Computed values

According to r2SCAN meta-GGA, In2AuBa6 [P21/c] has an energy above hull of 50 meV/atom, a cohesive energy of 2.71 eV/atom, a states at Fermi level of 0.71 per eV per atom, an unenhanced Sommerfeld coefficient of 15.12 mJ/(mol K²), a density of 4.71 g/cm³ and a formation energy with spin-orbit coupling of -0.435 eV/atom.
At the r2SCAN meta-GGA level, Cd3AgPd2 [P4/mmm] shows an energy above hull of 4 meV/atom, a cohesive energy of 2.71 eV/atom, a states at Fermi level of 0.32 per eV per atom, an unenhanced Sommerfeld coefficient of 4.44 mJ/(mol K²) and a density of 10.38 g/cm³.
At the r2SCAN meta-GGA level, InRuLa4 [F-43m] shows an energy above hull of 9 meV/atom, a cohesive energy of 4.50 eV/atom, a states at Fermi level of 0.71 per eV per atom, an unenhanced Sommerfeld coefficient of 10.08 mJ/(mol K²) and a density of 7.11 g/cm³.
At the r2SCAN meta-GGA level, GaNi4Mg3 [I4/mmm] shows an energy above hull of 80 meV/atom, a cohesive energy of 3.52 eV/atom, a states at Fermi level of 0.45 per eV per atom, an unenhanced Sommerfeld coefficient of 8.48 mJ/(mol K²) and a density of 5.96 g/cm³.